1. Ti3S3Se2Te (P3m1), on the lattice of Mo3S3Se2Te: rVV10 density of states within about 0.2 eV of the Fermi level 0.736 states/eV per atom